Computed values

At the r2SCAN level, CaAg2Ga4 (space group C2/m) shows a cell volume per atom of 19.1 Å^3/atom.

According to r2SCAN, CuZnGa3 (space group P-1) has a calculated bandgap of 0.00 eV.

According to r2SCAN, ScPd8Cu2 (space group C2/m, no. 12) has an absolute value of the nuclear quadrupole coupling constant of copper of 3.22 MHz and a max. NQR freq. (Cu) of 1.72 MHz.

At the r2SCAN level, CePt4B (space group P6/mmm) shows an electron occupation of the 2p subshell per boron atom of 2.5 and a normalized first moment of the occupied B 2p projected density of states about EF of -5.39 eV.

At the r2SCAN+rVV10 with HSE06 band edges level, Fe(110) bonded to Sr-ended SrSnO3(010) (orthorhombic perovskite type) shows an electron Schottky barrier of 0.11 eV.

According to r2SCAN, LiPdGaF6 (space group P-31c, no. 163) has an electron DOS effective mass of 27 m0, a NC (300 K) of 3.5e+21 cm⁻³, a splitting between the lowest CB and the next like-spin CB of 0.02 eV, an effective mass of a hole (m*h) of 42 m0, a hole density-of-states effective mass of 36 m0 and a 300 K effective density of valence-band states NV of 5.4e+21 cm⁻³.

At the r2SCAN level, Ti4Ru5Ga (space group P4/mmm, no. 123) shows a stiffness matrix element C11 of 434 GPa, a stiffness matrix element C12 of 126 GPa, a stiffness matrix element C13 of 130 GPa, a stiffness matrix element C33 of 431 GPa, a stiffness matrix element C44 of 91.1 GPa and a stiffness matrix element C66 of 105 GPa.

According to r2SCAN, Ba2Mg12Si7 (space group P-3, no. 147) has an energy above the convex hull of 15 meV per atom, an E_coh of 3.00 eV/atom and a theoretical density of 2.72 g/cm3.